Q: What does r2SCAN meta-GGA give for Ag2 Al2 La1 (I4/mmm, #139) (+2% [110] uniaxial strain)?
A: The lowest zone-center optical phonon frequency (negative if imaginary) is 54.57 cm⁻¹.

Q: What does r2SCAN meta-GGA give for B2 Ga2 In1 Sb5 (R3m, #160) (external pressure of 1.5 GPa)?
A: The lowest zone-center optical phonon frequency (negative if imaginary) is 27.34 cm⁻¹.

Q: What does BLYP give for LiScNiSi (F-43m) (+1.2% biaxial strain in the (001) plane) (remark: doubtful: the differences between the cells may be largely numerical noise or rounding)?
A: The lowest zone-center optical phonon frequency (negative if imaginary) is 172.6 cm⁻¹.

Q: What does r2SCAN meta-GGA give for AlInGa2N2As2 (Pm)?
A: The lowest zone-center optical phonon frequency (negative if imaginary) is 78.49 cm⁻¹.